First-principles data

| compound | symmetry | theory | theoretical energy band gap [eV] |
|---|---|---|---|
| RuCo₂GeSi₂ | #99 | LDA+SOC | 0.00 |